Computed values

Ag3AsSe4 in I-42m, electrons | HSE06 + SOC | Seebeck coefficient at 600 K (doping 1e+18 per cm³) -294 μV/K | Seebeck coefficient at 600 K (doping 1e+19 per cm³) -134 μV/K | Seebeck coefficient at 600 K (doping 1e+20 per cm³) -95 μV/K
AgAsIn<sub>2</sub>S<sub>2</sub> in #119, conduction electrons | HSE06 + SOC | Seebeck coefficient at 600 K (doping 1e+18 per cm³) -300 μV/K | Seebeck coefficient at 600 K (doping 1e+19 per cm³) -131 μV/K | Seebeck coefficient at 600 K (doping 1e+20 per cm³) -45 μV/K
Ba2GaHP4O14 in P-1, electrons | HSE06 + SOC | Seebeck coefficient at 600 K (doping 1e+18 per cm³) -492 μV/K | Seebeck coefficient at 600 K (doping 1e+19 per cm³) -297 μV/K | Seebeck coefficient at 600 K (doping 1e+20 per cm³) -123 μV/K
Cd<sub>4</sub>Se<sub>3</sub>Te in #160, holes | HSE06 + SOC | Seebeck coefficient at 600 K (doping 1e+18 per cm³) 471 μV/K | Seebeck coefficient at 600 K (doping 1e+19 per cm³) 275 μV/K | Seebeck coefficient at 600 K (doping 1e+20 per cm³) 92 μV/K
hexagonal rubidium trifluorozincate in #194, holes | r2SCAN + SOC (remark: The holes are so heavy that they may hop rather than move in bands, which the calculation assumes) | Seebeck coefficient at 600 K (doping 1e+18 per cm³) 842 μV/K | Seebeck coefficient at 600 K (doping 1e+19 per cm³) 644 μV/K | Seebeck coefficient at 600 K (doping 1e+20 per cm³) 445 μV/K | Seebeck coefficient at 600 K (doping 1e+21 per cm³) 244 μV/K
Ba<sub>3</sub>MoO<sub>9</sub>Sc<sub>2</sub> in #164, conduction electrons | r2SCAN + SOC | Seebeck coefficient at 600 K (doping 1e+18 per cm³) -761 μV/K | Seebeck coefficient at 600 K (doping 1e+19 per cm³) -562 μV/K | Seebeck coefficient at 600 K (doping 1e+20 per cm³) -364 μV/K | Seebeck coefficient at 600 K (doping 1e+21 per cm³) -168 μV/K
GeO<sub>16</sub>Si<sub>7</sub> in #152, holes | r2SCAN + SOC (remark: The holes are so heavy that they may hop rather than move in bands, which the calculation assumes) | Seebeck coefficient at 600 K (doping 1e+18 per cm³) 848 μV/K | Seebeck coefficient at 600 K (doping 1e+19 per cm³) 650 μV/K | Seebeck coefficient at 600 K (doping 1e+20 per cm³) 452 μV/K | Seebeck coefficient at 600 K (doping 1e+21 per cm³) 258 μV/K
TaRhSn in F-43m, holes | r2SCAN + SOC (remark: The undoped crystal's own electrons and holes change the coefficient by 10 μV/K or more up to 10¹⁸ per cm³ at 900 K, and the second set's often at heavier doping and lower temperature too. Those values hang on the gap, and on giving electrons and holes the same relaxation time. HSE06 gives these bands a gap of 1.45 eV) | Seebeck coefficient at 600 K (doping 1e+18 per cm³) 803 μV/K | Seebeck coefficient at 600 K (doping 1e+19 per cm³) 605 μV/K | Seebeck coefficient at 600 K (doping 1e+20 per cm³) 410 μV/K | Seebeck coefficient at 600 K (doping 1e+21 per cm³) 232 μV/K